Computed values

- cubic AlCoSc₄ (space group F4̄3m): r2SCAN log moment slope with log volume 8.18, hydrostatic bulk modulus 78.0 GPa
- cubic GaRuMnTi (space group F4̄3m): r2SCAN log moment slope with log volume 1.55, hydrostatic bulk modulus 145 GPa
- orthorhombic CoLaGe₂ (space group Cmcm): r2SCAN log moment slope with log volume 3.17, hydrostatic bulk modulus 92.8 GPa
- tetragonal CoHfGe₂ (space group P4/nmm): r2SCAN log moment slope with log volume 3.45, hydrostatic bulk modulus 129 GPa
- trigonal Al₂VTi₃ (space group P3̄m1): r2SCAN log moment slope with log volume 2.88, hydrostatic bulk modulus 116 GPa
- tetragonal Pt₉NiTa₂ (space group P4/mmm): r2SCAN log moment slope with log volume 1.59, hydrostatic bulk modulus 258 GPa
- hexagonal IrRhCo₆ (space group P6̄m2): r2SCAN log moment slope with log volume 0.58, hydrostatic bulk modulus 238 GPa
- tetragonal Bi₂FeNb₄ (space group I4/mcm): r2SCAN log moment slope with log volume 0.77, hydrostatic bulk modulus 108 GPa
- tetragonal SnTiMg₂ (space group P4/mmm): r2SCAN log moment slope with log volume 0.85, hydrostatic bulk modulus 67.0 GPa
- tetragonal Pt₄Co₅ (space group I4/mmm): r2SCAN log moment slope with log volume 0.34, hydrostatic bulk modulus 229 GPa
- monoclinic NiCa₂Sr (space group C2/m): r2SCAN log moment slope with log volume 1.40, hydrostatic bulk modulus 20.2 GPa
- tetragonal Zn₂La₃Ca (space group P4/mmm): r2SCAN log moment slope with log volume -0.71, hydrostatic bulk modulus 29.0 GPa